Calculated properties

Calculations on Sr3Rh4Cu2 (C2/m) with DFT-r2SCAN yield a C46 of 10.1 GPa.
Calculations on infinite-layer NdNiO2 with r2SCAN+U yield a ρλ along the worst axis of 122 ×10⁻¹⁶ Ω m².
Calculations on AgRh4Te8 (F-43m) with r2SCAN+rVV10 yield an ε2^inter(0.5 eV) of 22, an ε2^inter(0.75 eV) of 35, an ε2^inter(1 eV) of 27, an ε2^inter(1.25 eV) of 9.2, an ε2^inter(1.5 eV) of 12 and an ε2^inter(2 eV) of 15.
Calculations on pentatitanium trisilicide (Ti5Si3) (P63/mcm) with DFT-r2SCAN yield a ρ_calc of 4.38 g/cm3, a signed distance to the hull of all other phases (positive above) of -38 meV atom⁻¹, a cohesive energy Ec of 5.47 eV/atom and an electronic DOS g(EF) of 0.49 per eV per atom. As measured, it has a density of 4.32 g/cm³ (hexagonal, X-ray density).
Calculations on VPd2Ni (P4/mmm) (on the lattice of VPd2Au) with PBEsol+SOC yield a total magnetic moment per atom of 0.00 μB per atom.
With DFT-r2SCAN, we obtain for a neutral Ni vacancy defect in Ni3PdSi4 (P21/m) (site 2e at 0.51 0.25 0.9, Ni-rich) an unrelaxed defect formation energy of 2.11 eV and a total magnetic moment change ΔM of 0.0 μB.
With DFT-r2SCAN, we obtain for Hf3ZrBN3 (Pm-3m) an unscreened plasma energy of the conduction electrons of 5.67 eV, a ħω of the lowest plasmon of 14.86 eV, a −ε′/ε″ (633 nm) of 0.38, a solar absorptance at zero transmittance of 39 %, a daylight transmission at 10 nm thickness of 45 % and an avg. Im ε_inter for λ from 800 to 2500 nm of 24.
Calculations on KAg2MnCl6 (P1) with r2SCAN+U+rVV10 yield an Ag 4d PDOS at EF (states/eV/Ag atom) of 0.37, a Mn 3d PDOS at EF (states/eV/Mn atom) of 0.038 and a Cl 3p PDOS at EF (states/eV/Cl atom) of 0.18.
With r2SCAN+rVV10, we obtain for Cs2TiSe2S (P-1) a Cs 5p PDOS per atom integrated over occupied states of 6.0, a mean energy of the filled cesium 5p states measured from the valence band edge of -7.58 eV, a Ti 3d PDOS per atom integrated over occupied states of 2.7, a mean energy of the filled titanium 3d states measured from the valence band edge of -1.72 eV, a Se 4p PDOS per atom integrated over occupied states of 4.9 and a mean energy of the filled selenium 4p states measured from the valence band edge of -0.96 eV.
With DFT-r2SCAN, we obtain for Zr8C2N (C2/m) a nearest-neighbour bond length d(Zr–C) of 2.23 Å and a nearest-neighbour bond length d(Zr–N) of 2.25 Å.
With DFT-r2SCAN, we obtain for Y5Al3C4 (P4/mbm) a density of states within about 0.4 eV of the Fermi energy of 0.271 states/eV per atom.
With DFT-r2SCAN, we obtain for a neutral Hf vacancy defect in HfNiSi (Pnma) (Hf-rich) an unrelaxed defect formation energy of 4.46 eV and a total magnetic moment change ΔM of 0.0 μB.